Calculated properties

Crystal; Symmetry; Functional; Result
TiMo; I4/mmm, #139; r2SCAN meta-GGA; unit cell volume (16 atoms) 255.0 Å³
Mn2VO4; I4_1/amd, #141; r2SCAN+U; "unit cell volume 316.4 Å³; number of formula units Z 4"
KRbMg2Bi2; P4mm, #99; PBEsol0; unit cell volume (6 atoms) 202.8 Å³
Ti2Ag; I4/mmm; MACE-MPA-0 (a learned potential that was trained on PBE), at its own relaxed structure and not DFT's; unit cell volume (6 atoms) 103.3 Å³